First-principles data

| compound | symmetry | case | method | remark | result |
|---|---|---|---|---|---|
| N2RuSr2 | I4/mmm, No. 139 | - | PBEsol+DMFT | - | electronic heat capacity coefficient γ 2.000 mJ/(mol K²) |
| FeGa4Ir3 | Im-3m, No. 229 | - | PBEsol+DMFT | - | electronic heat capacity coefficient γ 5.608 mJ/(mol K²) |
| Fe2GeHf | Fm-3m, No. 225 | (110) surface plane, film 12.5 angstroms in thickness | PBEsol+DMFT | - | electronic heat capacity coefficient γ 14.708 mJ/(mol K²) |
| CuGa3Ni2 | P-3m1, No. 164 | in the Ni2CuAl3 lattice | PBEsol+DMFT | - | electronic heat capacity coefficient γ 4.572 mJ/(mol K²) |
| Ge2MgY2 | P4/mbm, No. 127 | - | r²SCAN | - | energy above hull 0.0 meV/atom; cohesive energy 4.42 eV/atom; states at Fermi level 0.25 per eV per atom; unenhanced Sommerfeld coefficient 2.95 mJ/(mol K²); density 5.16 g/cm³ |
| Ge2Nb2Ta | P4/mbm, No. 127 | - | r²SCAN | - | energy above hull 34 meV/atom; cohesive energy 6.17 eV/atom; states at Fermi level 0.57 per eV per atom; unenhanced Sommerfeld coefficient 6.75 mJ/(mol K²); density 10.23 g/cm³; formation energy with spin-orbit coupling -0.462 eV/atom |
| NiRu2W | P4/mmm, No. 123 | under uniaxial strain of -1% in the [001] direction | PBEsol+DMFT | - | electronic heat capacity coefficient γ 6.448 mJ/(mol K²) |
| K3Hg4F12 | Im-3 | - | r²SCAN | - | energy above hull 17 meV/atom; cohesive energy 2.78 eV/atom; states at Fermi level 0.30 per eV per atom; unenhanced Sommerfeld coefficient 13.3 mJ/(mol K²); density 5.57 g/cm³; formation energy with spin-orbit coupling -1.990 eV/atom |
| FeMnTaTi | F-43m, No. 216 | - | r²SCAN | - | energy above hull 21 meV/atom; cohesive energy 5.29 eV/atom; states at Fermi level 0.23 per eV per atom; unenhanced Sommerfeld coefficient 2.20 mJ/(mol K²); density 10.5 g/cm³; formation energy with spin-orbit coupling -0.165 eV/atom |
| Ti3O4 | I4/mmm | - | r²SCAN, harmonic, at constant volume | - | harmonic heat capacity at 298 K by r2SCAN 132.3 J/(mol K) |
| Ni6PdPt5 | Immm, No. 71 | - | PBEsol+DMFT | - | electronic heat capacity coefficient γ 91.18 mJ/(mol K²) |
| FeMn | P-6m2, No. 187 | - | PBEsol | - | lowest optical phonon at the zone centre (negative if imaginary) 209.7 cm⁻¹; mean linear thermal expansion coefficient at 300 K 7.522 10⁻⁶/K; thermal expansion coefficient across the c axis at 300 K 5.696 10⁻⁶/K; thermal expansion coefficient along the c axis at 300 K 11.17 10⁻⁶/K; mean Grüneisen parameter at 300 K 1.895; heat capacity at constant pressure at 300 K 46.72 J/(mol K) |
| VW | Fd-3m, No. 227 | (111)-plane biaxial strain: +1.5% | PBEsol+DMFT | - | electronic heat capacity coefficient γ 5.290 mJ/(mol K²) |
| CoF6NaRb2 | Immm, No. 71 | - | r²SCAN+U | - | vibrational entropy (50 K) 30 J/(mol K); vibrational entropy (100 K) 97 J/(mol K); vibrational entropy (200 K) 213 J/(mol K); vibrational entropy (298 K) 298 J/(mol K); vibrational entropy (600 K) 461 J/(mol K); vibrational entropy (1000 K) 586 J/(mol K) |
| Co4Mn3Sn | I4/mmm, No. 139 | - | r²SCAN, harmonic | - | vibrational entropy at 298 K by r2SCAN 210.4 J/(mol K); highest phonon at Γ without the LO shift by r2SCAN 295 cm⁻¹; most imaginary phonon (negative, or 0 if there is none) by r2SCAN 0 cm⁻¹; lowest optical phonon at Γ (negative if imaginary) by r2SCAN 159 cm⁻¹; mean phonon frequency by r2SCAN 214 cm⁻¹; zero-point energy by r2SCAN 39.8 meV per atom |
| Ir4LaZn8 | I4/mmm, No. 139 | - | r²SCAN | - | energy above hull 46 meV/atom; cohesive energy 3.78 eV/atom; states at Fermi level 0.34 per eV per atom; unenhanced Sommerfeld coefficient 10.5 mJ/(mol K²); density 11.54 g/cm³; formation energy with spin-orbit coupling -0.367 eV/atom |
| CoFe2Ge8Ni | Immm, No. 71 | (010)-plane biaxial strain: +0.8% | PBEsol+DMFT | - | electronic heat capacity coefficient γ 30.36 mJ/(mol K²) |
| Ca11In9Zn4 | Cmmm, No. 65 | - | r²SCAN | - | energy above hull 38 meV/atom; cohesive energy 2.58 eV/atom; states at Fermi level 0.44 per eV per atom; unenhanced Sommerfeld coefficient 25.0 mJ/(mol K²); density 4.57 g/cm³ |
| AgCuSb | F-43m, No. 216 | - | r²SCAN | - | energy above hull 39 meV/atom; cohesive energy 3.06 eV/atom; states at Fermi level 0.33 per eV per atom; unenhanced Sommerfeld coefficient 2.31 mJ/(mol K²); density 8.34 g/cm³; formation energy with spin-orbit coupling 0.041 eV/atom |
| As4CdGa2Ge | I-42m, No. 121 | - | r²SCAN+rVV10, harmonic | - | ratio of the lowest phonon gap's upper edge to its lower (1 if there is no gap) by r2SCAN 1; zero-point energy by r2SCAN 31.8 meV per atom; vibrational entropy at 298 K by r2SCAN 274.4 J/(mol K) |
| Ta2O5-TiO2-HfO2 glass (40.3 mol% TiO2 and 15.8 mol% HfO2, balance Ta2O5) | - | - | r²SCAN+rVV10 | a learned potential made the glass | vibrational entropy at 300 K 2.36 k_B per atom; zero-point energy 72.3 meV/atom |
| Zr0.4Hf0.39Al0.21OxNy glass (N/(N+O) = 0.07) | - | - | r²SCAN+rVV10 | a learned potential made the glass | vibrational entropy at 300 K 2.21 k_B per atom; zero-point energy 72.2 meV/atom |
| Ni2Pb2Sn2Zn | Cm, No. 8 | - | PBEsol+DMFT | - | electronic heat capacity coefficient γ 7.301 mJ/(mol K²) |
| B2ErNi2 | C2/c, No. 15 | - | r²SCAN | - | energy above hull 0.0 meV/atom; states at Fermi level 0.45 per eV per atom; unenhanced Sommerfeld coefficient 5.30 mJ/(mol K²); density 8.65 g/cm³ |
| BaIrO6Rh | P-31c, No. 163 | - | PBEsol+DMFT | - | electronic heat capacity coefficient γ 7.659 mJ/(mol K²) |
| CaIn5Pt2 | Immm, No. 71 | - | r²SCAN | - | energy above hull 79 meV/atom; cohesive energy 3.76 eV/atom; states at Fermi level 0.29 per eV per atom; unenhanced Sommerfeld coefficient 5.44 mJ/(mol K²); density 9.10 g/cm³; formation energy with spin-orbit coupling -0.566 eV/atom |
| AgPt6W | P4/mmm, No. 123 | - | r²SCAN | - | energy above hull 13 meV/atom; cohesive energy 5.81 eV/atom; states at Fermi level 0.62 per eV per atom; unenhanced Sommerfeld coefficient 11.76 mJ/(mol K²); density 19.66 g/cm³; formation energy with spin-orbit coupling -0.173 eV/atom |
| Co2IrPt2Rh2 | C2/m, No. 12 | - | r²SCAN | - | energy above hull 79 meV/atom; cohesive energy 5.56 eV/atom; states at Fermi level 1.08 per eV per atom; unenhanced Sommerfeld coefficient 17.85 mJ/(mol K²); density 15.74 g/cm³; formation energy with spin-orbit coupling -0.014 eV/atom |
| iodosodalite (Al3INa4O12Si3) | - | - | r²SCAN | - | isochoric heat capacity (50 K) 78 J/(mol K); isochoric heat capacity (100 K) 182 J/(mol K); isochoric heat capacity (200 K) 315 J/(mol K); isochoric heat capacity (298 K) 396 J/(mol K); isochoric heat capacity (600 K) 506 J/(mol K); isochoric heat capacity (1000 K) 545 J/(mol K) |
| MnSiTi | Pnma, No. 62 | - | r²SCAN | - | energy above hull 13 meV/atom; cohesive energy 4.85 eV/atom; states at Fermi level 0.21 per eV per atom; unenhanced Sommerfeld coefficient 1.50 mJ/(mol K²); density 5.12 g/cm³ |
| AgPd | P-6m2, No. 187 | - | PBEsol+DMFT | - | electronic heat capacity coefficient γ 1.282 mJ/(mol K²) |
| Cu2RuV | P4/mmm, No. 123 | - | PBEsol+DMFT | - | electronic heat capacity coefficient γ 10.184 mJ/(mol K²) |